DFT results

compound	space group	theory	remark	result	expt.
orthorhombic vanadium oxytrifluoride	Pca21	r²SCAN+rVV10	-	hull distance 49 meV/atom; atomisation energy per atom 4.93 eV/atom; crystallographic density Dx 2.95 g/cm3	VOF3 (phase not stated): density 2.459 g/cm³ (293 K, pycnometry)
melt-quenched amorphous SiMgBOxNy (Si:Mg:B = 69:23:8, O:N = 95:5)	-	r²SCAN+rVV10	a learned potential made the glass; this method failed its lab check; its conductivities tend to be low	κAF(300 K) 0.925 W/(m·K); coefficient of thermal diffusivity at room temperature 0.488 mm²/s	-